trigonal TlYCdCl₆ in P3̄1c by HSE06 => calculated minimum vertical gap between the valence and conduction bands 4.67 eV, calculated SOC-corrected band gap 4.61 eV, calculated minimum vertical band gap in the presence of SOC 4.61 eV
cubic Cs₆ZnTl₆Ge₆ in Pa3̄ by HSE06 => calculated minimum vertical gap between the valence and conduction bands 0.81 eV, calculated SOC-corrected band gap 0.79 eV
monoclinic TlCa₂AcSe₄ in P2/m by HSE06 => calculated minimum vertical gap between the valence and conduction bands 1.93 eV, calculated SOC-corrected band gap 1.24 eV, calculated minimum vertical band gap in the presence of SOC 1.93 eV
trigonal CsHgCrBr₆ in P312 by r2SCAN+U+rVV10 => calculated minimum vertical gap between the valence and conduction bands 2.18 eV, calculated SOC-corrected band gap 2.05 eV
monoclinic AlV(P₂O₇)₂ in P2₁ by PBE0 => calculated minimum vertical gap between the valence and conduction bands 3.06 eV, mass per unit volume 2.89 g/cm3, E_compound − E_competing phases 43 meV atom⁻¹
trigonal TiSnSi₂Se₆ in P3̄1c by HSE06 => calculated minimum vertical gap between the valence and conduction bands 1.26 eV
triclinic CsV₂MoO₈ in P1̄ by HSE06 => calculated minimum vertical gap between the valence and conduction bands 1.40 eV
RbPbPS4 in P212121 by HSE06 => calculated minimum vertical gap between the valence and conduction bands 3.32 eV, calculated SOC-corrected band gap 2.87 eV, calculated minimum vertical band gap in the presence of SOC 2.98 eV